First-principles data

formula; space group; theory; result
BaMnN3; No. 63; MACE-MPA-0 (machine-learned potential); "conventional cell volume 308.6 Å³; number of formula units Z 4; volume per atom 15.43 Å³"
Zr2TiMg3; No. 123; HSE06 hybrid DFT; conventional cell volume (6 atoms) 124.1 Å³
SrBe4O5; C2; r2SCAN meta-GGA; "conventional cell volume 574.2 Å³; number of atoms in the cell 60"
TaMoIr2; No. 65; r²SCAN-L; "conventional cell volume 124.2 Å³; number of formula units Z 2"
CdZn5S6; No. 160; DFT (PBEsol); conventional cell volume (hexagonal axes, Z = 3) 723.4 Å³
ZnSnO2; No. 99; rev-vdW-DF2; conventional cell volume (4 atoms) 69.03 Å³
Zr2BiAs; P63/mmc; r2SCAN meta-GGA; "conventional cell volume 185.0 Å³; number of atoms in the cell 8; volume per atom 23.13 Å³"
Hg3Te2Cl2; No. 199; HSE06+D3; "conventional cell volume 791.6 Å³; number of formula units Z 4"
GaAlSb2; No. 115; HSE06+D3; "conventional cell volume 111.6 Å³; number of formula units Z 1; volume per atom 27.89 Å³"
CsRbCd2SbAs; No. 44; HSE06 hybrid DFT; "conventional cell volume 814.5 Å³; number of atoms in the cell 24"
Fe7Ga; No. 225; HSE06 hybrid DFT; "conventional cell volume 411.0 Å³; number of formula units Z 4"
Ca4Ga2Al; No. 166; r2SCAN meta-GGA; "conventional cell volume (hexagonal axes) 584.8 Å³; number of atoms in the cell 21"